Sc40O60 glass, Hf at the Sc position, mean over sites, Fermi level at the valence band's top, against hcp Hf and hcp Sc by DFT (r2SCAN) (remark: the same calculation in HSE06 failed its lab check; a learned potential made the glass) → formation energy E^f[X^q] at q = +1 -2.57 eV, formation energy E^f[X^q] at q = 0 1.41 eV, formation energy E^f[X^q] at q = -1 5.44 eV
amorphous Ga2O3, Te on Ga's site, mean over sites, Fermi level at the valence band's top, against trigonal Te and α-Ga by DFT (r2SCAN) (remark: the same calculation in HSE06 failed its lab check; a learned potential made the glass) → formation energy E^f[X^q] at q = +3 0.31 eV, formation energy E^f[X^q] at q = +2 1.48 eV, formation energy E^f[X^q] at q = +1 1.88 eV, formation energy E^f[X^q] at q = 0 5.07 eV
cesium fluoride, Schottky pair, rock-salt by hybrid DFT (HSE06) → formation energy with the defects far apart and fully ionised 1.50 eV
La20Al20O60 glass, O vacancy, mean over sites, Fermi level at the valence band's top, against O2 molecules by hybrid DFT (HSE06) (remark: this method failed its lab check; a learned potential made the glass) → formation energy E^f[X^q] at q = +2 -1.13 eV, formation energy E^f[X^q] at q = +1 2.51 eV, formation energy E^f[X^q] at q = 0 6.06 eV, formation energy E^f[X^q] at q = -1 10.84 eV, formation energy E^f[X^q] at q = -2 15.75 eV
sodium fluoride, neutral F vacancy, rock-salt, neutral charge state, unpaired electrons: 1 by DFT (r2SCAN) (remark: not checked against measurements) → E_f relative to half a free F2 molecule 6.92 eV
La18.18Si18.18O63.64 glass, interstitial Al atom, mean over sites, Fermi level at the valence band's top, against fcc Al by DFT (r2SCAN) (remark: the same calculation in HSE06 failed its lab check; a learned potential made the glass) → formation energy E^f[X^q] at q = +3 -8.61 eV, formation energy E^f[X^q] at q = +2 -5.14 eV, formation energy E^f[X^q] at q = +1 -2.08 eV